Computed values

formula & space group & method & energy above hull [meV/atom] & cohesive energy [eV/atom] & density [g/cm³] & formation energy with spin-orbit coupling [eV/atom] \\
\hline
CsCrSnSe4 & Pm & r²SCAN+rVV10 & 0.0 & 3.57 & 4.84 & -0.884 \\